Calculated properties

We ran r²SCAN on a dilute B solute on Ge's site in NbGe2 (P6222) and found that its heat of solution ΔH_sol at the solubility limit is 2.35 eV and its solute misfit volume is -7.9 Å³ per solute atom.

We ran HSE06 + spin-orbit coupling on holes in LaRhC₂ (No. 76) and found that its Seebeck coefficient at 600 K and a carrier concentration of 1e+18 cm⁻³ is 63 μV K⁻¹, its Seebeck coefficient at 600 K and a carrier concentration of 1e+19 cm⁻³ is 108 μV K⁻¹, its Seebeck coefficient at 600 K and a carrier concentration of 1e+20 cm⁻³ is 220 μV K⁻¹ and its Seebeck coefficient at 600 K and a carrier concentration of 1e+21 cm⁻³ is 69 μV K⁻¹.

We ran r²SCAN+rVV10 on C₆H₄Br₂O (No. 14) and found that its number of 2p electrons per carbon atom in filled states is 2.7, its DOS-weighted average of E − E_VBM over occupied C 2p states is -4.77 eV, its number of 1s electrons per hydrogen atom in filled states is 0.6, its DOS-weighted average of E − E_VBM over occupied H 1s states is -6.19 eV, its number of 2p electrons per oxygen atom in filled states is 4.7 and its DOS-weighted average of E − E_VBM over occupied O 2p states is -5.37 eV.

When Ca₆In₂NS (No. 225) is calculated with r²SCAN+rVV10, the B/G ratio is 1.30, the longitudinal sound velocity vL is 5.38 km s⁻¹, the transverse sound velocity is 3.31 km s⁻¹, the average sound velocity is 3.65 km s⁻¹, the Debye temperature (ΘD) is 364 K and the glass limit of κ_lat is 0.75 W/m·K.

When Ba₂LaRh₉ (No. 166) is calculated with r²SCAN, the ⟨q_Bader⟩(Ba) is 1.10 e, the ⟨q_Bader⟩(La) is 1.63 e and the ⟨q_Bader⟩(Rh) is -0.42 e.

We ran r²SCAN with HSE06's shift on non-crystalline Ge₃₂Sb₁₂Se₅₆ (remark: a learned potential made the glass) and found that its optical constant n at 1550 nm is 3.126.

We ran r²SCAN + spin-orbit coupling on CdGa₄Sb₄S (No. 160) (remark: The undoped crystal's own electrons and holes change the coefficient by 10 μV/K or more up to 10¹⁸ per cm³ at 600 K and up to 10¹⁹ at 900 K, and the second set's often at heavier doping and lower temperature too. Those values, of which some even have their sign reversed, hang on the gap, and on giving electrons and holes the same relaxation time. r2SCAN usually makes a gap too narrow. HSE06 gives these bands a gap of 0.55 eV) and found that its thermopower S (undoped, a direction, 300 K) is -56 μV K⁻¹, its thermopower S (undoped, a direction, 600 K) is -40 μV K⁻¹, its thermopower S (undoped, a direction, 900 K) is -59 μV K⁻¹, its Sc (undoped, 300 K) is -472 μV K⁻¹, its Sc (undoped, 600 K) is -298 μV K⁻¹ and its Sc (undoped, 900 K) is -258 μV K⁻¹.

We ran r²SCAN on Pd₆CuZn₂ (No. 69) and found that its stiffness coefficient c44 is 93.1 GPa, its stiffness coefficient c55 is 53.1 GPa and its stiffness coefficient c66 is 92.8 GPa.

We ran GGA-PBEsol on a neutral Ni vacancy in TaNiGe (P-62m) (27-atom cell, from the pure elements) and found that its E_form is 1.38 eV.

When interstitial S in RbYS2 (R-3m) is calculated with HSE, the (+2/0) charge transition level above the VBM is 0.47 eV, the (+2/0) charge transition level below the CBM is 2.79 eV, the (0/−2) charge transition level above the VBM is 3.13 eV and the (0/−2) charge transition level below the CBM is 0.14 eV.

When BaMg4Si3 (P4/mmm) is calculated with r²SCAN + spin-orbit coupling (remark: The undoped crystal's own electrons and holes change the coefficient by 10 μV/K or more up to 10²¹ per cm³ at 300 K, up to 10²¹ at 600 K and up to 10²¹ at 900 K, and the second set's often at heavier doping and lower temperature too. Those values hang on the overlap, and on giving electrons and holes the same relaxation time. r2SCAN can close a real gap. HSE06 gives these bands no gap), the undoped conductivity σ divided by scattering time τ at room temperature is 35 ×10¹⁸ per Ω m s, the undoped conductivity σ divided by scattering time τ at 600 K is 39 ×10¹⁸ per Ω m s and the undoped conductivity σ divided by scattering time τ at 900 K is 45 ×10¹⁸ per Ω m s.

When electrons as charge carriers in monoclinic SiAs is calculated with r²SCAN + spin-orbit coupling (remark: The undoped crystal's own electrons and holes change the coefficient by 10 μV/K or more up to 10¹⁸ per cm³ at 900 K, and the second set's often at heavier doping and lower temperature too. Those values hang on the gap, and on giving electrons and holes the same relaxation time. r2SCAN usually makes a gap too narrow. HSE06 gives these bands a gap of 1.52 eV), the Seebeck coefficient at room temperature and a carrier concentration of 1e+18 cm⁻³ is -477 μV K⁻¹, the Seebeck coefficient at room temperature and a carrier concentration of 1e+19 cm⁻³ is -284 μV K⁻¹, the Seebeck coefficient at room temperature and a carrier concentration of 1e+20 cm⁻³ is -136 μV K⁻¹ and the Seebeck coefficient at room temperature and a carrier concentration of 1e+21 cm⁻³ is -64 μV K⁻¹.